Calculated properties

MACE-MPA-0 (machine-learned potential) gives monoclinic HfS₈Ti₃ (C2/m) (remark: doubtful: it relaxed to a cell whose proportions differ from the given one's by over 8%) a unit cell volume of 489.0 Å³ and a number of formula units Z of 2. PET-MAD-S 1.6 (machine-learned potential) predicts that BaP (P-62m) has a unit cell volume (Z = 6) of 397.6 Å³.